We ran r²SCAN on orthorhombic Ir3Y2Si4 (Cmce, No. 64) and found that its energy above hull is 115 meV/atom, its cohesive energy is 6.36 eV/atom, its states at Fermi level is 0.39 per eV per atom, its unenhanced Sommerfeld coefficient is 8.37 mJ/(mol K²), its density is 9.84 g/cm³ and its formation energy with spin-orbit coupling is -0.987 eV/atom. We ran r²SCAN on monoclinic Ga4Ba3Ge4 (C2/m, No. 12) and found that its energy above hull is 43 meV/atom, its cohesive energy is 3.53 eV/atom, its states at Fermi level is 0.26 per eV per atom, its unenhanced Sommerfeld coefficient is 6.7 mJ/(mol K²) and its density is 5.74 g/cm³. When monoclinic Al2AuZr2 (C2/m, No. 12) is calculated with r²SCAN, the energy above hull is 33 meV/atom, the cohesive energy is 5.01 eV/atom, the states at Fermi level is 0.42 per eV per atom, the unenhanced Sommerfeld coefficient is 4.90 mJ/(mol K²), the density is 7.51 g/cm³ and the formation energy with spin-orbit coupling is -0.635 eV/atom. When triclinic VNb4Li3O12 (P1, No. 1) is calculated with r2SCAN+U, the energy above hull is 30 meV/atom, the states at Fermi level is 0.21 per eV per atom, the unenhanced Sommerfeld coefficient is 9.8 mJ/(mol K²) and the density is 4.91 g/cm³. We ran r²SCAN on rhombohedral Al2AuBa (R3m, No. 160) and found that its energy above hull is 67 meV/atom, its cohesive energy is 3.67 eV/atom, its states at Fermi level is 0.59 per eV per atom, its unenhanced Sommerfeld coefficient is 5.56 mJ/(mol K²), its density is 6.06 g/cm³ and its formation energy with spin-orbit coupling is -0.528 eV/atom. We ran r2SCAN+rVV10 on monoclinic Bi5Ga2Sr4 (P2/m, No. 10) and found that its energy above hull is 85 meV/atom, its cohesive energy is 3.12 eV/atom, its states at Fermi level is 0.37 per eV per atom, its unenhanced Sommerfeld coefficient is 9.5 mJ/(mol K²), its density is 7.05 g/cm³ and its formation energy with spin-orbit coupling is -0.703 eV/atom. We ran r²SCAN on orthorhombic Ni2CaP4 (Fddd, No. 70) and found that its energy above hull is 29 meV/atom, its cohesive energy is 4.26 eV/atom, its states at Fermi level is 0.34 per eV per atom, its unenhanced Sommerfeld coefficient is 5.53 mJ/(mol K²) and its density is 4.14 g/cm³. We ran r²SCAN on NaPdF6 (R-3) and found that its energy above hull is 0.0 meV/atom, its cohesive energy is 3.02 eV/atom, its states at Fermi level is 0.72 per eV per atom, its unenhanced Sommerfeld coefficient is 13.60 mJ/(mol K²) and its density is 3.72 g/cm³.